CoLuOP (space group P4/nmm, #129), (001) biaxial strain, ε = +1.5%
functional: DFT-PBEsol
lowest zone-centre optic mode frequency (negative when imaginary): 67.10 cm-1

Pd₅SeZn (space group P4/mmm, #123)
functional: DFT-r2SCAN
average Bader volume of Pd: 16.4 Å³
average Bader volume of Zn: 11.3 Å³
average Bader volume of Se: 16.3 Å³

D022 NbPd₃
functional: WC+SOC
DOS within ~0.2 eV of EF: 0.483 states/eV per atom
Fermi-surface average of vF: 4.451 10⁵ m/s

HgTe₄Zn₃ (space group Cm, #8)
functional: BEEF-vdW
remark: doubtful: it includes the strain energy of another functional's geometry
ΔHf: -0.35 eV/atom